Computed values

Ca2Pd6Ge [P-3m1] was studied in r²SCAN, where its unscreened Drude ħω_p equals 4.51 eV, its lowest of the three principal unscreened plasma energies equals 3.60 eV, its quasi-static Q_LSPR (−ε_1/ε_2) at 633 nm equals 0.06, its solar-weighted absorptance of an optically thick sample equals 41 %, its T_lum (film thickness 10 nm) equals 28 % and its width of the photon-energy range with hyperbolic dispersion equals 0.00 eV.
Within r2SCAN-L, an Au substitutional on Pb (site 2 of 2) in Pb3Sn2HgSe6 [P-1] (1 in 9) is found to have a N(E) within ~0.4 eV of E_F of 0.226 states/eV per atom.
Within r²SCAN, TiMn2B4 [Immm] is found to have an optical dielectric constant (real part, 633 nm) of 3.0 and an absorptive part ε_2 of the complex permittivity for 633 nm light of 24.
LiCrP2O7 [P21] was studied in r2SCAN+U, where its DOS effective mass m_d* of the conduction band equals 2.2 m_0, its conduction-band effective DOS at 300 K equals 8e+19 cm^-3, its E(next same-spin CB) − E(lowest CB) equals 0.16 eV, its energy separation to the opposite-spin conduction band minimum equals 1.13 eV, its m_h* equals 6.0 m_0 and its m*_DOS,h equals 4.1 m_0.
Within HSE06, MoZn4 [Im-3m] (remark: doubtful) is found to have an incompressibility of 47 GPa.
CdN3 [P21/c] was studied in rev-vdW-DF2, where its hole conductivity effective mass (directional harmonic mean) equals 0.522 m_0.
Y2Pd3CuSn4 [P-4m2] was studied in r²SCAN, where its ε_2 at 0.5 eV excluding the intraband (Drude) term equals 41, its ε_2 at 0.75 eV excluding the intraband (Drude) term equals 34, its ε_2 at 1 eV excluding the intraband (Drude) term equals 25, its ε_2 at 1.25 eV excluding the intraband (Drude) term equals 17, its ε_2 at 1.5 eV excluding the intraband (Drude) term equals 15 and its ε_2 at 2 eV excluding the intraband (Drude) term equals 12.
Ir2CoGa [P4/mmm] was studied in r²SCAN, where its number of 4p electrons per gallium atom in filled states equals 2.3 and its occupied Ga 4p band center relative to the Fermi level equals -5.17 eV.
La2Ni8P [Amm2] was studied in r²SCAN, where its incompressibility equals 142 GPa.
Within r2SCAN+U, EuCr(PO4)2 [C2/c] is found to have a ρλ figure of merit along the worst transport axis of 487 ×10⁻¹⁶ Ω m² and a transport spin polarization of 100 %.
Within r²SCAN, Sc2Au3In [P-3m1] is found to have a N(E_F) with SOC of 0.53 per eV per atom.
Within r²SCAN, La3Zn2Al3 [Cmcm] is found to have a Fermi-level density of states of 0.35 per eV per atom.
Within GGA-PBEsol, Ba2Sc2P2N [I4/mmm] (remark: without LO-TO splitting) is found to have a highest phonon wavenumber at q = 0 (without LO–TO splitting) of 472 cm^-1.
Within r2SCAN shifted to the HSE06 gap, AlSiO3 [P-31m] is found to have a static refractive index n(0) of 1.69, an ε_inf of 2.86, a 589 nm refractive index of 1.71, a Δn(λ → ∞) of 0.002, an optical anisotropy Δn (589 nm) of 0.000 and an Abbe's number of 62.
ScGa3 on 3C-SiC(110) was studied in r²SCAN, where its γ_int equals 1.80 J m⁻².
Valence-band holes in RbBe2F5 [C2] was studied in HSE06+SOC (remark: The holes are so heavy that they may hop rather than move in bands, which the calculation assumes), where its Seebeck coefficient at 300 K and a carrier concentration of 1e+18 cm⁻³ equals 803 μV/K, its Seebeck coefficient at 300 K and a carrier concentration of 1e+19 cm⁻³ equals 604 μV/K, its Seebeck coefficient at 300 K and a carrier concentration of 1e+20 cm⁻³ equals 408 μV/K and its Seebeck coefficient at 300 K and a carrier concentration of 1e+21 cm⁻³ equals 219 μV/K.